First-principles data

inverse spinel NiMn2O4 (Imma); r2SCAN+U; enthalpy of formation: -1.79 eV/atom
triclinic Cu3SiO3 (P1); r²SCAN; enthalpy of formation: -1.43 eV/atom
In2TeSe (P63mc); MACE-MPA-0+D3(BJ) (machine-learned potential); enthalpy of formation: -0.37 eV/atom
monoclinic Cs3Sc2US6 (C2/m); r2SCAN+rVV10; enthalpy of formation: -1.92 eV/atom